Ti2HfB6 (P6/mmm) / r2SCAN+rVV10 / cell volume: 80.37 Å³ / number of atoms in the cell: 9
wurtzite cadmium(II) selenide (P63mc) / r²SCAN / cell volume (4 atoms): 115.7 Å³